Simulation summary

According to optB88-vdW, Ca2OS [#166] has a min. optical phonon freq. at Γ (imag. as negative) of 167.8 1/cm.